Computed values

Compound	Space group	Case	Method	Remark	Result
monoclinic Mg2Ag6Sn	C2/m	-	r²SCAN	-	width of hyperbolic range 0.00 eV; mean interband ε2 from 800 to 2500 nm 43
rhombohedral Pb4ZnS4Se	R3m	-	r²SCAN	-	lowest optical phonon at the zone centre (negative if imaginary) -39.30 cm⁻¹
MnNi5Ga6	Immm	-	PET-OMat-S (machine-learned potential)	not the ground state	shear modulus (Hill average) 35.18 GPa; Young's modulus (Hill average) 97.40 GPa; Poisson's ratio (Hill average) 0.384; longitudinal speed of sound in a polycrystal 4.682 km/s; transverse speed of sound in a polycrystal 2.030 km/s; elastic Debye temperature 294.7 K
cubic LaYAl2	Fm-3m	-	r²SCAN	-	plasma frequency 3.67 eV; rms Fermi velocity 6.45 ×10⁵ m/s; resistivity times mean free path 25.2 ×10⁻¹⁶ Ω m²
cubic NpPd3	-	-	Meep, on r2SCAN	-	wire-grid extinction ratio at 365 nm 40.9 dB; wire-grid transmittance at 365 nm 64 %
In3ScO6	R-3	+1.8% shear strain between [11-20] and [0001]	GGA-PBEsol	-	energy relative to the unstrained cell 0.847 meV/atom; shear stress 1.152 GPa
KAg2SbCl6	R-3	-	GGA-PBEsol	-	lowest optical phonon at the zone centre (negative if imaginary) 29.62 cm⁻¹; mean electronic relative permittivity 3.472; long-wavelength refractive index (mean over directions) 1.863; birefringence (extraordinary less ordinary index) -0.338
tetragonal Rb4CuCd3F12	I4/mmm	-	r²SCAN	-	magnetisation 0.036 T
La3CoIn	R-3c	-	r²SCAN	-	wavelength (dip in reflectance) 400 nm; reflectance (dip in reflectance) 45 %
MnAu2	I4/mmm	-	GGA-PBEsol	-	electron phonon coupling lambda (carriers by spin, minority) 0.18; transport electron phonon coupling (carriers by spin, minority) 0.19
Na4USe5	I4/m	-	r2SCAN+rVV10 shifted to the HSE06 gap	-	calculated onset above band gap 0.11 eV; onset of direct absorption at 10 per μm 1.83 eV; direct absorption at 589 nm 37 per μm; efficiency of an ideal solar cell 0.5 μm thick by direct absorption 27.0 %
monoclinic Y2Ti4Al3N3	C2/c	-	r²SCAN	-	elastic constant (C46) 0.4 GPa